crystal, symmetry, system, method, outer atoms move out from slab middle (O) [Å]
SrGa₂B₂O₇ (110) surface, Cmcm, terminated by O over GaO₂, r²SCAN, -0.12